First-principles data

We ran r2SCAN+rVV10 on BiCu2SbS4 (space group P21/c, no. 14) and found that its magnetic moment per formula unit is 0.00 μB.